crystal & space group & case & functional & charge-state transition level (−/0) referenced to the VBM [eV] & charge-state transition level (−/0) under the CBM [eV] \\
\hline
orthorhombic potassium copper zirconium selenide (KCuZrSe3) & Cmcm & K monovacancy & r2SCAN with HSE06 band edges & 0.00 & 1.01 \\